formula; space group; method; result
w-BN; P63mc; DFT (LDA); volume of the unit cell (Z = 2) 23.12 Å³
CaTiF6; Fm-3m, #225; DFT-PBEsol; "volume of the unit cell (32 atoms) 556.2 Å³; volume per atom 17.38 Å³"